Computed values

Crystal	Space group	Functional	Result
Ga3BIn	Pm-3m, No. 221	DFT (PBEsol)	unit cell volume (5 atoms) 88.48 Å³
CsIBr2	R-3m	hybrid DFT (HSE06)	volume of the unit cell (hexagonal axes, Z = 3) 511.1 Å³